DFT results

Compound	Symmetry	System	Functional	Remark	Result
GaMoF$_6$	#148	-	r2SCAN+U	-	average volume per atom 12.7 A^3/atom
Ge6SiC	P3m1	-2.4% biaxial strain in the (0001) plane	N12	-	mean density of states in a window of roughly ±0.2 eV centred on E$_F$ 0.088 states/eV per atom; ΔE vs. the undeformed cell 14.15 meV atom⁻¹; mean in-plane stress (negative in compression) -4.849 GPa
Pb2AsI	R3m	on the lattice of Ca2AsI	vdW-DF3-opt1	-	mean density of states in a window of roughly ±0.2 eV centred on E$_F$ 0.053 states/eV per atom
Ti$_4$CuO$_2$(10$\bar{1}$1) surface	#164	-	r²SCAN	-	WF 3.38 eV
Cu$_8$Al$_2$Si	#12	-	r²SCAN	-	Fermi-level DOS projected onto Cu 3d orbitals (per eV per Cu atom) 0.085; Fermi-level DOS projected onto Al 3p orbitals (per eV per Al atom) 0.34; Fermi-level DOS projected onto Si 3p orbitals (per eV per Si atom) 0.47
SrZrO$_3$ (strontium zirconate)	#62	-	r²SCAN	-	longest O–X distance (X = first-shell neighbor) 2.103 Å
KAgCoBr$_4$	#82	-	r2SCAN+U+rVV10 shifted to the HSE06 gap	-	refractive index perpendicular to the c axis at 589 nm 1.87; c-axis refractive index at 589 nm 1.76
AgIn$_{0.25}$Al$_{0.75}$Te$_2$	#122	random alloy	r2SCAN+rVV10	-	ΔE$_f$ -0.38 eV/atom
fergusonite PrNbO$_4$(010)/tetragonal Ga$_2$AsP(100) [zincblende (110)] interface, fit 3	-	-	r2SCAN+rVV10	-	separation work 0.857 J/m^2; closest atomic contact across the interface 1.95 Å; interface dipole Δ -1.27 eV
C$_5$H$_9$NO$_6$P$_2$S	#2	-	r2SCAN+rVV10	-	energy above the convex hull 131 meV atom⁻¹; cohesion energy 4.65 eV/atom; mass density 1.98 g cm⁻³
Ti$_2$Ta$_8$Ru	#12	-	r²SCAN	-	N(E$_F$) including spin-orbit coupling 1.18 per eV per atom; cohesive energy per atom with spin-orbit coupling (SOC) 6.95 eV/atom
X1 phase yttrium orthosilicate	-	-	r²SCAN	-	B/G ratio 2.39; longitudinal sound velocity 7.03 km/s; shear sound velocity 3.64 km/s; mean sound velocity v$_m$ 4.08 km/s; Debye temperature θ$_D$ 523 K; minimum lattice contribution to the thermal conductivity 1.5 W m⁻¹ K⁻¹
ZrP2Se6	R3	-	r2SCAN and r2SCAN+rVV10	signs depend on the cell's orientation	ionic contribution to the clamped EO tensor element r$_{22}$ -2.11 pm/V; ionic contribution to the clamped EO tensor element r$_{33}$ -0.15 pm/V; ionic contribution to the clamped EO tensor element r$_{41}$ 0.35 pm/V; ionic contribution to the clamped EO tensor element r$_{11}$ -0.10 pm/V; ionic contribution to the clamped EO tensor element r$_{51}$ -0.01 pm/V; ionic contribution to the clamped EO tensor element r$_{13}$ 0.02 pm/V
C24H32N4O6	P-1	-	r2SCAN+rVV10	-	2p orbital population per C atom (occupied states) 2.8; VBM-referenced center of mass of the occupied C 2p partial DOS -4.60 eV; 1s orbital population per H atom (occupied states) 0.7; VBM-referenced center of mass of the occupied H 1s partial DOS -5.02 eV; 2p orbital population per O atom (occupied states) 4.7; VBM-referenced center of mass of the occupied O 2p partial DOS -3.01 eV
La$_6$Ge$_2$RuS$_{14}$	#143	-	r2SCAN with spin–orbit coupling	-	spin splitting of the valence band 9 meV; valence-band spin-splitting constant 0.07 eV Å; conduction-band spin splitting 0.00 meV
Ba$_5$Sb$_4$	#64	-	r2SCAN with spin–orbit coupling	The undoped crystal's own electrons and holes change the coefficient by 10 μV/K or more up to 10¹⁹ per cm³ at 600 K and up to 10²⁰ at 900 K, and the second set's often at heavier doping and lower temperature too. Those values hang on the gap, and on giving electrons and holes the same relaxation time. r2SCAN usually makes a gap too narrow. HSE06 gives these bands a gap of 0.69 eV	300 K intrinsic carrier concentration 1.4e+16 cm^-3; 600 K intrinsic carrier concentration 3.2e+18 cm^-3; 900 K intrinsic carrier concentration 2.4e+19 cm^-3